Simulation summary

Q: What does PET-OMat-S (machine-learned potential) give for fcc gold?
A: The unit cell volume is 71.76 Å³ and the number of atoms in the cell is 4.

Task: estimate the r2SCAN+rVV10 result for SOF4 (C2/c).
Answer: cell volume 256.8 Å³ and number of formula units Z 4

Q: What does GFN1-xTB (tight binding) give for AlIn3N4 (P-43m)?
A: The volume of the unit cell is 127.8 Å³ and the number of formula units Z is 1.

Q: What does r²SCAN give for SrRu2Ge2 (I4/mmm)?
A: The cell volume V is 192.7 Å³ and the number of formula units Z is 2.

Q: What does r²SCAN give for germanium (Ge) (Cmcm)?
A: The unit cell volume is 591.3 Å³ and the number of atoms in the cell is 24.

Q: What does MS2 give for triiron aluminide (Fe3Al) (Fm-3m)?
A: The unit cell volume (Z = 4) is 178.9 Å³.

Q: What does r²SCAN give for Sn3Sc2TeO12 (Cmm2)?
A: The volume of the unit cell is 431.3 Å³ and the number of atoms in the cell is 36.

Q: What does r²SCAN give for La3Pt4Zn2 (C2/m)?
A: The cell volume is 396.9 Å³ and the number of formula units Z is 2.

Task: estimate the r2SCAN+U result for ordered W0.5Mo0.5O3 (R3).
Answer: volume of the unit cell (hexagonal axes, 24 atoms) 322.1 Å³ and volume per atom 13.42 Å³

Task: estimate the SCAN result for ZnSr3O (Pm-3m).
Answer: unit cell volume (Z = 1) 136.3 Å³

Task: estimate the r2SCAN+D3 result for Zr2Ag (I4/mmm).
Answer: unit cell volume (6 atoms) 125.5 Å³ and volume per atom 20.91 Å³

Q: What does r²SCAN give for La4AgGa2 (R-3m)?
A: The unit cell volume (hexagonal axes, 21 atoms) is 628.1 Å³.